Simulation summary

Task: estimate the r2SCAN+rVV10 result for Ba6BiTe2I3 [C2/m].
Answer: calculated SOC-corrected band gap 0.00 eV

Q: What does HSE06 give for ordered TiTe$_{0.5}$S$_{1.5}$ [Pm]?
A: The calculated SOC-corrected band gap is 0.00 eV.

Q: What does r2SCAN give for Ti2BiSb3 [Fmm2]?
A: The calculated SOC-corrected band gap is 0.00 eV.

Q: What does r2SCAN give for AlAu$_{6}$Ba [P4/mmm]?
A: The calculated SOC-corrected band gap is 0.00 eV.